r2SCAN gives Na2ZnB6O11 (C2/c) a hull distance of 8 meV atom⁻¹, a cohesion energy of 6.07 eV/atom and a crystal density of 2.79 g/cc.
r2SCAN+rVV10 predicts that C9H5NO3 (Pbcn) has an average atomic basin volume of carbon from Bader analysis of 9.2 Å³, an average atomic basin volume of hydrogen from Bader analysis of 5.7 Å³, an average atomic basin volume of oxygen from Bader analysis of 19.1 Å³ and an average atomic basin volume of nitrogen from Bader analysis of 11.0 Å³.